First-principles data

- CsMo(SO4)2 (P-3): r2SCAN+U elastic tensor component C11 58.6 GPa, elastic tensor component C12 15.0 GPa, elastic tensor component C13 17.8 GPa, elastic tensor component C33 33.7 GPa, elastic tensor component C44 21.6 GPa, elastic tensor component C14 0.4 GPa
- Ba2MgIr2Ga (Ibam): r²SCAN elastic tensor component C44 22.7 GPa, elastic tensor component C55 35.2 GPa, elastic tensor component C66 24.3 GPa
- Ti2Ge (P63/mmc): r²SCAN elastic tensor component C11 257 GPa, elastic tensor component C12 104 GPa, elastic tensor component C13 55.9 GPa, elastic tensor component C33 289 GPa, elastic tensor component C44 74.6 GPa
- La2ZnAl2 (C2/m): r²SCAN elastic tensor component C46 -1.1 GPa
- Ba3Bi2O6 (P-1): r²SCAN elastic tensor component C44 27.7 GPa, elastic tensor component C55 23.0 GPa, elastic tensor component C66 22.1 GPa, elastic tensor component C14 8.2 GPa, elastic tensor component C15 2.7 GPa, elastic tensor component C16 4.5 GPa
- HS2IO8 (P21/c): r2SCAN+rVV10 elastic tensor component C44 9.2 GPa, elastic tensor component C55 9.5 GPa, elastic tensor component C66 17.6 GPa, elastic tensor component C15 -6.1 GPa, elastic tensor component C25 1.0 GPa, elastic tensor component C35 2.8 GPa
- KNaNdTaO5 (P4/nmm): r²SCAN elastic tensor component C11 191 GPa, elastic tensor component C12 39.4 GPa, elastic tensor component C13 47.3 GPa, elastic tensor component C33 117 GPa, elastic tensor component C44 32.3 GPa, elastic tensor component C66 31.0 GPa
- BiSb3O9 (P21/m): r²SCAN elastic tensor component C44 59.1 GPa, elastic tensor component C55 111 GPa, elastic tensor component C66 76.6 GPa, elastic tensor component C15 7.6 GPa, elastic tensor component C25 16.7 GPa, elastic tensor component C35 10.8 GPa